Q: What does r2SCAN give for AcPd2Al3 in P6/mmm?
A: The Ac 6d contribution to N(E_F) in states per eV per Ac atom is 0.60, the Ac 5f contribution to N(E_F) in states per eV per Ac atom is 0.10, the Pd 4d contribution to N(E_F) in states per eV per Pd atom is 0.20 and the Al 3p contribution to N(E_F) in states per eV per Al atom is 0.40.

Task: estimate the r2SCAN result for low-cristobalite AlPO4 in C2221.
Answer: vibrational Helmholtz free energy at 50 K 102 meV atom⁻¹, vibrational Helmholtz free energy at 100 K 100 meV atom⁻¹, vibrational Helmholtz free energy at 200 K 93 meV atom⁻¹, vibrational Helmholtz free energy at 298 K 80 meV atom⁻¹, vibrational Helmholtz free energy at 600 K 10 meV atom⁻¹ and vibrational Helmholtz free energy at 1000 K -132 meV atom⁻¹